Computed values

When Ca₃Hg₃AsP₂ (space group P6̄2m) is calculated with DFT-PBE, the unit-cell volume (9 atoms) is 214.5 Å³.

We ran DFT-PBEsol on L12 YPt₃ (space group Pm3̄m) and found that its unit-cell volume (Z = 1) is 67.11 Å³ and its volume per atom is 16.78 Å³.

When Co₂TiTa₂Te₄ (space group P3̄m1) is calculated with r2SCAN+rVV10, the unit-cell volume (Z = 1) is 193.2 Å³ and the volume per atom is 21.47 Å³.

When FeCo₄Pd₅PtCu (space group Pm) is calculated with DFT-PBEsol, the unit-cell volume is 154.8 Å³, the number of formula units Z is 1 and the volume per atom is 12.90 Å³.

When Heusler MnCo2Sb (space group Fm-3m) is calculated with PET-OMat-S (machine-learned potential), the unit-cell volume (Z = 4) is 216.6 Å³.

We ran r2SCAN+rVV10 on CsInBr3 (space group P21/c) and found that its unit-cell volume (Z = 4) is 809.2 Å³.

We ran r2SCAN+rVV10 on Tl2O2BrCl (space group Pmm2) and found that its unit-cell volume is 131.5 Å³, its number of formula units Z is 1 and its volume per atom is 21.91 Å³.

We ran PET-OMat-S+D3(BJ) (machine-learned potential) on ZrSn2S4Se2 (space group Cm) and found that its unit-cell volume (18 atoms) is 418.4 Å³ and its volume per atom is 23.25 Å³.